| Formula | Space group | Theory | B_0 [GPa] |
|---|---|---|---|
| potassium nickel(IV) periodate | P312, No. 149 | r²SCAN | 63 |
| CrSnO(BO3) | Pnma, No. 62 | r²SCAN+U | 97 |